DFT results

hybrid DFT (HSE06) run on Mn2NiTe2 (Ibam) finished: theoretical band gap = 0.72 eV
r2SCAN + SOC run on fibrous red P, holes finished: Seebeck coefficient at 600 K (doping 1e+18 per cm³) = 670 μV/K, Seebeck coefficient at 600 K (doping 1e+19 per cm³) = 473 μV/K, Seebeck coefficient at 600 K (doping 1e+20 per cm³) = 280 μV/K, Seebeck coefficient at 600 K (doping 1e+21 per cm³) = 108 μV/K
DFT (r2SCAN) run on PdTiGe (Pnma) finished: elastic constant (C11) = 231 GPa, elastic constant (C12) = 128 GPa, elastic constant (C13) = 102 GPa, elastic constant (C22) = 237 GPa, elastic constant (C23) = 134 GPa, elastic constant (C33) = 296 GPa
DFT (r2SCAN) run on CoFe6Ge (P4/mmm) finished: magnetic moment = 2.22 μB per atom
DFT (r2SCAN) run on PdCaAs2 (Cmcm) finished: reflectance (450 nm) = 39 %, reflectance (550 nm) = 49 %, reflectance (633 nm) = 56 %, reflectance (650 nm) = 56 %
r2SCAN+rVV10 run on Rb2CoPd2S4 (Fmmm) finished: mean spins with what they induce (Co) = 1 μB
DFT (r2SCAN) run on LiNa2K3AsP17 (P1) finished: magnetic moment = 0.00 μB per atom
DFT (r2SCAN) run on SrZnAl3 (I4mm) finished: states at the Fermi level per eV per atom of its element (Sr 4d) = 0.32, states at the Fermi level per eV per atom of its element (Zn 3d) = 0.008, states at the Fermi level per eV per atom of its element (Al 3p) = 0.22